Simulation summary

r2SCAN+U shifted to the HSE06 gap run on ZnMn2(PO4)2 (C2/c, no. 15) finished: direct optical absorption onset E_onset at 1 μm⁻¹ = 5.41 eV, calculated absorption onset energy minus bandgap = 1.17 eV, direct optical absorption onset E_onset at 10 μm⁻¹ = 6.85 eV, direct-transition absorption coefficient α(589 nm) = 0.00 per μm, η_max of an ideal 0.5 μm thick solar cell (direct transitions only) = 0.0 %
r2SCAN+U shifted to the HSE06 gap run on Al19CrO30 (P1) finished: direct optical absorption onset E_onset at 1 μm⁻¹ = 5.92 eV, calculated absorption onset energy minus bandgap = 0.21 eV, direct optical absorption onset E_onset at 10 μm⁻¹ = 7.22 eV, direct-transition absorption coefficient α(589 nm) = 0.00 per μm, η_max of an ideal 0.5 μm thick solar cell (direct transitions only) = 0.0 %